DFT results

rock-salt OZn (under biaxial strain of -3% in the (110) plane) was studied in GGA-PBEsol, where its E_strained − E_unstrained equals 17.84 meV atom⁻¹ and its mean in-plane stress (negative in compression) equals -9.228 GPa. Within MACE-MPA-0 (machine-learned potential), BaCO3 (R3m) (+1.5% [0001] uniaxial strain) is found to have an E_strained − E_unstrained of 0.408 meV atom⁻¹ and an applied uniaxial stress (σ > 0 for tension) of 0.548 GPa.